First-principles data

| Formula | Space group | Functional | Remark | Result |
|---|---|---|---|---|
| Pd4Ni | Fmmm | AM05 | another spin order may be lower | net magnetic moment 2.02 μB per formula unit |
| ZrTi2O3 | P-6 | r2SCAN | - | total magnetic moment per formula unit 0.00 μB |
| Fe2IrSi | R-3m | r2SCAN | - | magnetic moment 5.3 μB/formula unit |
| Ti3Co3Pt2Al2 | C2/m | r2SCAN | another spin order may be lower | total spin moment per formula unit 4.36 μB |
| V4AuAlC2 | P-6m2 | r2SCAN | - | total magnetic moment 0.00 μB/formula unit |
| MnIrSi | Pnma | PBE | other calculations of this phase find no net moment | magnetic moment per formula unit 3.53 μB |
| Na3UF7 | P41 | r2SCAN+U | the magnetic order is undecided | net magnetic moment 2.00 μB per formula unit |
| VMnFeMg | F-43m | WC | doubtful; another spin order may be lower | total spin moment 1.95 μB/formula unit |
| ScGaTe2Se | P21/c | r2SCAN+rVV10 | - | total magnetic moment 0.00 μB per formula unit |
| Fe3AlO6 | R-3 | r2SCAN | - | net moment per formula unit 0.00 μB |
| Ni4BeSi | P4mm | r2SCAN | the magnetic order is undecided | net moment 0.31 μB/formula unit |
| Ca3Sn | Pnma | r2SCAN | - | magnetic moment per formula unit 0.00 μB |